Computed values

| formula | space group | theory | result |
|---|---|---|---|
| sodium manganese iodide (Na5MnI8) | Cmmm | r2SCAN + SOC | Mn orbital moment for magnetization along the b axis 0.079 Bohr magnetons |
| V6CrFe | Cmmm | r2SCAN + SOC | orbital moment of Cr for a-axis magnetisation -0.011 Bohr magnetons |
| MoFe2 intermetallic | Fd-3m | r2SCAN + SOC | orbital moment of Mo for a-axis magnetisation -0.011 Bohr magnetons; orbital moment of Fe for a-axis magnetisation 0.041 Bohr magnetons |
| cesium ruthenium chloride (Cs2RuCl6) | Fm-3m | r2SCAN + SOC | ruthenium orbital moment m_orb for the [0.03 1 −0.03] spin direction 0.104 Bohr magnetons; chlorine orbital moment m_orb for the [0.03 1 −0.03] spin direction 0.007 Bohr magnetons; m_orb(Ru) for M ∥ [101] 0.103 Bohr magnetons; m_orb(Cl) for M ∥ [101] 0.006 Bohr magnetons |
| V2FeRh3 intermetallic | Cmmm | r2SCAN + SOC | V orbital moment for magnetization along the b axis -0.016 Bohr magnetons; orbital magnetic moment of vanadium with spins along c -0.008 Bohr magnetons |
| CoNiIr2 | C2/m | r2SCAN + SOC | m_orb(Co) for M ∥ [301] 0.103 Bohr magnetons; m_orb(Ni) for M ∥ [301] 0.054 Bohr magnetons |
| SnVCl6 | P-31c | r2SCAN + SOC | vanadium orbital moment m_orb for the [1 0 −0.10] spin direction -0.026 Bohr magnetons |
| VMnAl | P4/nmm | r2SCAN + SOC | orbital magnetic moment of vanadium with spins along c -0.024 Bohr magnetons; orbital moment of V for a-axis magnetisation -0.020 Bohr magnetons |
| HfZrMnCo intermetallic | P4mm | r2SCAN + SOC | orbital moment of Mn for a-axis magnetisation -0.019 Bohr magnetons; orbital moment of Co for a-axis magnetisation 0.057 Bohr magnetons |
| zirconium iron antimonide (Zr6FeSb2) | P-62m | r2SCAN + SOC | m_orb(Fe) for M ∥ [210] 0.042 Bohr magnetons |
| calcium iron ruthenium silicide (CaFeRuSi2) | I-4m2 | r2SCAN + SOC | orbital magnetic moment of ruthenium with spins along c -0.002 Bohr magnetons; orbital moment of Ru for a-axis magnetisation 0.013 Bohr magnetons |
| vanadium iron germanide (V6FeGe) | Pm-3 | r2SCAN + SOC | orbital moment of Fe for a-axis magnetisation 0.024 Bohr magnetons |
| chromium palladium phosphide (CrPdP) | P-62m | r2SCAN + SOC | orbital magnetic moment of palladium with spins along c 0.008 Bohr magnetons |
| BaFeAl3 intermetallic | Pm-3m | r2SCAN + SOC | orbital moment of Fe for a-axis magnetisation 0.037 Bohr magnetons |
| Rh2MnAl intermetallic | P4/mmm | r2SCAN + SOC | m_orb(Rh) for M ∥ [1 −1 0] -0.003 Bohr magnetons; orbital magnetic moment of rhodium with spins along c 0.001 Bohr magnetons |
| V2Pd6Cu intermetallic | Fmmm | r2SCAN + SOC | V orbital moment for magnetization along the b axis 0.011 Bohr magnetons |
| TiVNi6 | P-6m2 | r2SCAN + SOC | orbital magnetic moment of vanadium with spins along c -0.016 Bohr magnetons |
| Hf2Zr3Fe2 | C2/m | r2SCAN + SOC | Hf orbital moment for magnetization along the b axis -0.005 Bohr magnetons |
| cobalt tin boride (Co3SnB) | Pm-3m | r2SCAN + SOC | orbital moment of Co for a-axis magnetisation 0.018 Bohr magnetons |
| Sc3Co7Ni2 intermetallic | R-3m | r2SCAN + SOC | orbital magnetic moment of nickel with spins along c 0.040 Bohr magnetons; orbital moment of Ni for a-axis magnetisation 0.036 Bohr magnetons |
| Ti2NiPd9 intermetallic | P4/mmm | r2SCAN + SOC | orbital magnetic moment of nickel with spins along c 0.086 Bohr magnetons; orbital moment of Ni for a-axis magnetisation 0.093 Bohr magnetons |
| Fe2PtCu intermetallic | P4/mmm | r2SCAN + SOC | orbital magnetic moment of platinum with spins along c 0.081 Bohr magnetons; orbital moment of Pt for a-axis magnetisation 0.083 Bohr magnetons |
| barium gallium ruthenium oxide (Ba2GaRuO6) | Fm-3m | r2SCAN + SOC | orbital magnetic moment of oxygen with spins along c 0.003 Bohr magnetons; orbital moment of O for a-axis magnetisation 0.003 Bohr magnetons |
| VCrZn4 intermetallic | F-43m | r2SCAN + SOC | orbital moment of V for a-axis magnetisation -0.038 Bohr magnetons; orbital moment of Cr for a-axis magnetisation -0.019 Bohr magnetons |
| TaCo intermetallic | Pnma | r2SCAN + SOC | Co orbital moment for magnetization along the b axis 0.071 Bohr magnetons; orbital moment of Ta for a-axis magnetisation -0.005 Bohr magnetons; orbital moment of Co for a-axis magnetisation 0.055 Bohr magnetons |
| clinopyroxene LiGe2VO6 | - | r2SCAN + SOC | V orbital moment for magnetization along the b axis -0.039 Bohr magnetons |
| silver manganese selenide (AgMn2Se4) | Fd-3m | r2SCAN + SOC | orbital moment of Ag for a-axis magnetisation 0.006 Bohr magnetons; orbital moment of Mn for a-axis magnetisation 0.017 Bohr magnetons; orbital moment of Se for a-axis magnetisation 0.012 Bohr magnetons |
| strontium tantalum vanadium oxide (Sr2TaVO6) | I4/m | r2SCAN + SOC | orbital magnetic moment of vanadium with spins along c 0.000 Bohr magnetons |
| V2NiPt6 intermetallic | Fmmm | r2SCAN + SOC | orbital magnetic moment of vanadium with spins along c 0.076 Bohr magnetons; V orbital moment for magnetization along the b axis 0.054 Bohr magnetons; Ni orbital moment for magnetization along the b axis -0.012 Bohr magnetons |
| lanthanum chromium silicide (LaCrSi3) | P63/mmc | r2SCAN + SOC | orbital moment of La for a-axis magnetisation -0.002 Bohr magnetons |
| V2MnCo9 intermetallic | P4/mmm | r2SCAN + SOC | orbital moment of V for a-axis magnetisation -0.017 Bohr magnetons |
| BaNi2In intermetallic | Cmcm | r2SCAN + SOC | Ni orbital moment for magnetization along the b axis 0.040 Bohr magnetons; orbital moment of Ni for a-axis magnetisation 0.023 Bohr magnetons |